First-principles data

r²SCAN predicts that RbAg5Se3 in P4/nbm has a conventional cell volume (18 atoms) of 412.6 Å³ and a volume per atom of 22.92 Å³.

r²SCAN gives Tl2RuCl2Br4 in C2/m a volume of the conventional unit cell of 525.1 Å³ and a number of formula units Z of 2.

r²SCAN gives zinc-blende gallium phosphide a volume of the conventional unit cell of 164.4 Å³, a number of formula units Z of 4 and a volume per atom of 20.55 Å³.

GGA-PBE predicts that ordered In0.8Ga0.2Sb in Cm has a cell volume (20 atoms) of 703.2 Å³ and a volume per atom of 35.16 Å³.

r²SCAN predicts that Y2GaSi3 in Imm2 has a unit cell volume of 234.1 Å³ and a number of formula units Z of 2.

HSE06+D3(BJ) gives Pt2Pd2Te6SeS in Cm a conventional cell volume of 515.6 Å³ and a number of atoms in the cell of 24.

r2SCAN+rVV10 predicts that rhombohedral antimony selenide has a unit cell volume (hexagonal axes, 15 atoms) of 408.6 Å³.

r²SCAN predicts that LaRhAs in I4_1md has a unit cell volume (12 atoms) of 264.4 Å³.

revM06 predicts that PbH2CdO2Cl2 in P3m1 has a unit cell volume of 134.4 Å³, a number of atoms in the cell of 8 and a volume per atom of 16.81 Å³.

r²SCAN gives ZrAu6Al2 in P-3m1 a conventional cell volume of 160.4 Å³ and a number of formula units Z of 1.

PET-OMat-S (machine-learned potential) predicts that Te2MoO9 in P-3m1 has a volume of the unit cell (Z = 1) of 166.7 Å³.

r²SCAN predicts that Tl2Pd2O7 in Fd-3m has a volume of the unit cell (Z = 8) of 1041 Å³.

GGA-PBEsol gives HfZr2Ti2N5 in Immm a unit-cell volume (20 atoms) of 216.0 Å³ and a volume per atom of 10.80 Å³.

MACE-MPA-0 (machine-learned potential) predicts that Pb2HfSnO6 in I4/m has a volume of the conventional unit cell (Z = 2) of 281.1 Å³.

GGA-PBE gives Y3CoSi3 in C2/m a unit cell volume (28 atoms) of 550.5 Å³ and a volume per atom of 19.66 Å³.

PBE0-1/3 predicts that Hg2SnGeAs4 in I-4 has a volume of the conventional unit cell (16 atoms) of 422.6 Å³.

MACE-MPA-0 (machine-learned potential) predicts that AuInSb in I4mm has a cell volume (6 atoms) of 144.4 Å³.

GGA-PBE gives TaVN2 in P-6 a cell volume (Z = 3) of 125.7 Å³ and a volume per atom of 10.47 Å³.

rigid-ion Morse (force field) predicts that TiSi2O6 in C2 has a unit cell volume (18 atoms) of 258.5 Å³ and a volume per atom of 14.36 Å³.

mBEEF gives Hg2Zn2S3Te in P3m1 a cell volume of 200.3 Å³, a number of formula units Z of 1 and a volume per atom of 25.04 Å³.

MACE-MPA-0 (machine-learned potential) gives Ga2Al2N3As in Cm a volume of the conventional unit cell of 223.0 Å³, a number of atoms in the cell of 16 and a volume per atom of 13.94 Å³.

WC predicts that AuCu3-type YIn3 in Pm-3m has a unit cell volume (4 atoms) of 95.71 Å³ and a volume per atom of 23.93 Å³.

r²SCAN predicts that Hf3SnO8 in Amm2 has a conventional cell volume of 268.9 Å³, a number of formula units Z of 2 and a volume per atom of 11.20 Å³.

SevenNet-0 (machine-learned potential) predicts that HfCoB in P-62m has a unit cell volume (Z = 3) of 106.3 Å³.